Calculated properties

| crystal | space group | method | result |
|---|---|---|---|
| calcium zinc silicide (CaZnSi) | P63/mmc, No. 194 | r²SCAN | Im ε_inter at ħω = 0.5 eV 1.2; Im ε_inter at ħω = 0.75 eV 0.07; Im ε_inter at ħω = 1 eV 0.20; Im ε_inter at ħω = 1.25 eV 30; Im ε_inter at ħω = 1.5 eV 23; Im ε_inter at ħω = 2 eV 28 |
| Sc-Pd-Sn compound Sc3Pd12Sn | P4/mmm, No. 123 | r²SCAN | Im ε_inter at ħω = 0.5 eV 47; Im ε_inter at ħω = 0.75 eV 33; Im ε_inter at ħω = 1 eV 16; Im ε_inter at ħω = 1.25 eV 19; Im ε_inter at ħω = 1.5 eV 25; Im ε_inter at ħω = 2 eV 25 |
| Mg-Ta-Mn compound MgTaMn4 | F-43m, No. 216 | r²SCAN | Im ε_inter at ħω = 3 eV 16; Im ε_inter at ħω = 5 eV 9.0 |
| W-Rh-Ga compound W2Rh9Ga | P4/mmm, No. 123 | r²SCAN | Im ε_inter at ħω = 3 eV 26; Im ε_inter at ħω = 5 eV 7.8 |
| TaZn | P4/mmm | r²SCAN | Im ε_inter at ħω = 0.5 eV 50; Im ε_inter at ħω = 0.75 eV 40; Im ε_inter at ħω = 1 eV 32; Im ε_inter at ħω = 1.25 eV 28; Im ε_inter at ħω = 1.5 eV 25; Im ε_inter at ħω = 2 eV 21 |
| Ca-Rh-Ir-Sn compound Ca2RhIr3Sn4 | P-4m2, No. 115 | r²SCAN | Im ε_inter at ħω = 3 eV 7.8; Im ε_inter at ħω = 5 eV 5.7 |
| In2Zr3Te6 | C2/m | r2SCAN+rVV10 | Im ε_inter at ħω = 0.5 eV 6.6; Im ε_inter at ħω = 0.75 eV 5.3; Im ε_inter at ħω = 1 eV 7.8; Im ε_inter at ħω = 1.25 eV 13; Im ε_inter at ħω = 1.5 eV 13; Im ε_inter at ħω = 2 eV 9.9 |
| Y5HgSe4 | I4/m | r2SCAN+rVV10 | Im ε_inter at ħω = 0.5 eV 27; Im ε_inter at ħω = 0.75 eV 29; Im ε_inter at ħω = 1 eV 25; Im ε_inter at ħω = 1.25 eV 22; Im ε_inter at ħω = 1.5 eV 17; Im ε_inter at ħω = 2 eV 10 |
| ordered Mg0.5Zn0.5Ga2 | Pmmm, No. 47 | r²SCAN | Im ε_inter at ħω = 3 eV 7.8; Im ε_inter at ħω = 5 eV 1.4 |
| La8AsSe4S3 | R-3m, No. 166 | r2SCAN+rVV10 | Im ε_inter at ħω = 0.5 eV 62; Im ε_inter at ħω = 0.75 eV 20; Im ε_inter at ħω = 1 eV 8.1; Im ε_inter at ħω = 1.25 eV 3.8; Im ε_inter at ħω = 1.5 eV 2.4; Im ε_inter at ħω = 2 eV 1.8 |
| La-Mg-Ag compound La2Mg3Ag4 | Cmce, No. 64 | r²SCAN | Im ε_inter at ħω = 3 eV 6.5; Im ε_inter at ħω = 5 eV 5.3 |
| ordered VW0.5Mo0.5 | Fm-3m, No. 225 | r²SCAN | Im ε_inter at ħω = 0.5 eV 45; Im ε_inter at ħω = 0.75 eV 30; Im ε_inter at ħω = 1 eV 28; Im ε_inter at ħω = 1.25 eV 25; Im ε_inter at ħω = 1.5 eV 27; Im ε_inter at ħω = 2 eV 26 |